DFT results

According to r2SCAN+rVV10 shifted to the HSE06 gap, hexagonal Cl$_3$MgRb (P6$_3$/mmc) has a long-wavelength refractive index of 1.67, a high-frequency dielectric constant of 2.79, a real refractive index (589 nm) of 1.69, a long-wavelength birefringence of 0.003, a Δn(589 nm) of 0.003 and an Abbe value of 53. According to r2SCAN+rVV10 shifted to the HSE06 gap, orthorhombic AgCl$_4$KNa$_2$ (Cmcm) has a long-wavelength refractive index of 1.66, a high-frequency dielectric constant of 2.74, a real refractive index (589 nm) of 1.68, a long-wavelength birefringence of 0.015, a Δn(589 nm) of 0.016 and an Abbe value of 41.